Calculated properties

We ran HSE12s+SOC on ZnTl2 (I4/mcm) and found that its cell volume V is 300.6 Å³, its number of formula units Z is 4 and its volume per atom is 25.05 Å³.
When AgHg2GaSe4 (I-42m) is calculated with DFT-LDA, the cell volume V (Z = 2) is 418.6 Å³.
We ran r2SCAN meta-GGA on Ta2Si5C7 (R3m) and found that its cell volume V (hexagonal axes) is 481.6 Å³ and its number of formula units Z is 3.
When orthorhombic PtSi is calculated with rVV10, the cell volume V is 127.4 Å³, the number of formula units Z is 4 and the volume per atom is 15.93 Å³.
When PtInSi (F-43m) is calculated with r2SCAN meta-GGA, the cell volume V is 229.9 Å³, the number of formula units Z is 4 and the volume per atom is 19.16 Å³.
When BaAl2ZrO6 (R32) is calculated with GGA-PBEsol, the cell volume V (hexagonal axes, 30 atoms) is 324.8 Å³.
When D022 TaAl3 (I4/mmm) is calculated with r2SCAN meta-GGA, the cell volume V (Z = 2) is 125.1 Å³ and the volume per atom is 15.64 Å³.
When V2WO8 (Cm) is calculated with r2SCAN meta-GGA, the cell volume V is 285.6 Å³, the number of formula units Z is 2 and the volume per atom is 12.98 Å³.